Task: estimate the DFT (LDA) result for lead metastannate (P4mm, #99).
Answer: unit-cell volume 66.80 Å³ and number of formula units Z 1

Q: What does SevenNet-0 (machine-learned potential) give for ZnPt2In (Cmcm, #63)?
A: The unit-cell volume is 264.3 Å³, the number of atoms in the cell is 16 and the volume per atom is 16.52 Å³.

Q: What does SevenNet-0 (machine-learned potential) give for Ge6Si5C3 (Cm, #8) (remark: doubtful: it relaxed to a cell whose proportions differ from the given one's by over 8%)?
A: The unit-cell volume is 465.6 Å³, the number of atoms in the cell is 28 and the volume per atom is 16.63 Å³.

Task: estimate the MACE-MPA-0 (machine-learned potential) result for Ba3Ti2SnO9 (Cm, #8).
Answer: unit-cell volume (30 atoms) 408.3 Å³ and volume per atom 13.61 Å³

Task: estimate the DFT-r2SCAN result for L10 PdAg.
Answer: unit-cell volume 31.98 Å³ and number of atoms in the cell 2

Task: estimate the DFT-r2SCAN result for HfIrCu (Cmcm, #63).
Answer: unit-cell volume (Z = 4) 192.8 Å³

Task: estimate the MACE-MPA-0 (machine-learned potential) result for La2H2Te2SeS (Pm, #6).
Answer: unit-cell volume (8 atoms) 222.0 Å³

Task: estimate the r2SCAN+rVV10+SOC result for CaIr2Sn7 (I4/mmm, #139).
Answer: unit-cell volume (20 atoms) 461.7 Å³

Q: What does DFT-r2SCAN give for CuAl5O8 (P4332, #212)?
A: The unit-cell volume is 514.6 Å³ and the number of atoms in the cell is 56.

Q: What does DFT-r2SCAN give for Zr2FeH5 (I4/m)?
A: The unit-cell volume is 278.7 Å³ and the number of formula units Z is 4.

Task: estimate the DFT-PBEsol result for Sc2SnN (P63/mmc, #194).
Answer: unit-cell volume (Z = 2) 132.2 Å³ and volume per atom 16.52 Å³

Task: estimate the PBE0 result for SiCO4 (I-4, #82).
Answer: unit-cell volume 125.9 Å³ and number of atoms in the cell 12

Task: estimate the r2SCAN+U result for Cr9O14 (R32, #155).
Answer: unit-cell volume (hexagonal axes, 138 atoms) 1466 Å³

Q: What does DFT-r2SCAN give for SrAgSi3 (I4mm)?
A: The unit-cell volume (Z = 2) is 197.3 Å³.

Task: estimate the DFT-r2SCAN result for LaIr3Ge2 (Imma).
Answer: unit-cell volume (Z = 4) 423.4 Å³

Task: estimate the DFT-r2SCAN result for HfPtZn (P-62m, #189).
Answer: unit-cell volume 153.4 Å³ and number of atoms in the cell 9

Task: estimate the DFT-PBEsol result for In2SnCl4 (C2/m, #12).
Answer: unit-cell volume 462.0 Å³ and number of formula units Z 2

Task: estimate the DFT-PBEsol result for AlHCl (I4/mmm, #139).
Answer: unit-cell volume 268.8 Å³, number of atoms in the cell 12 and volume per atom 22.40 Å³

Task: estimate the DFT-PBEsol result for C16 Zr2Ni.
Answer: unit-cell volume 212.3 Å³ and number of formula units Z 4

Task: estimate the SCAN+rVV10 result for Ba2SrSnO (P4/mmm, #123).
Answer: unit-cell volume 152.2 Å³ and number of formula units Z 1

Task: estimate the r2SCAN+rVV10 result for dimorphite (tetraarsenic trisulfide) (Pnma, #62).
Answer: unit-cell volume 730.0 Å³ and number of formula units Z 4

Q: What does MACE-MPA-0 (machine-learned potential) give for HfWCN (R3m, #160)?
A: The unit-cell volume (hexagonal axes, 12 atoms) is 132.7 Å³.

Q: What does Stillinger-Weber (force field) give for zinc telluride (P42/mnm, #136)?
A: The unit-cell volume is 250.6 Å³ and the number of formula units Z is 4.

Task: estimate the r2SCAN+rVV10 result for LiTl3Cl6 (R-3).
Answer: unit-cell volume (hexagonal axes, 30 atoms) 769.8 Å³ and volume per atom 25.66 Å³

Task: estimate the PET-OMat-S (machine-learned potential) result for TiIrCuAl5 (P3m1, #156).
Answer: unit-cell volume (8 atoms) 124.8 Å³ and volume per atom 15.60 Å³

Task: estimate the r2SCAN+D3(BJ) result for W4Se5O3 (Cm).
Answer: unit-cell volume 417.6 Å³, number of atoms in the cell 24 and volume per atom 17.40 Å³

Task: estimate the DFT-r2SCAN result for Zr3NiN (Cmcm, #63).
Answer: unit-cell volume 323.0 Å³ and number of atoms in the cell 20

Q: What does PET-OMAD-S (machine-learned potential) give for Ni3RhAl4 (Im-3m, #229)?
A: The unit-cell volume is 194.9 Å³ and the number of atoms in the cell is 16.

Task: estimate the DFT-r2SCAN result for BaBeSi2O6 (P21, #4).
Answer: unit-cell volume 243.2 Å³ and number of atoms in the cell 20

Task: estimate the AM05 result for CsCd4Bi3 (P4/mmm, #123).
Answer: unit-cell volume (8 atoms) 267.3 Å³

Q: What does DFT-r2SCAN give for Na2MgHfSe4 (P2/m)?
A: The unit-cell volume (Z = 1) is 182.9 Å³.

Q: What does DFT-PBEsol give for AgSnI3 (P1, #1) (remark: doubtful)?
A: The unit-cell volume is 178.8 Å³ and the number of formula units Z is 1.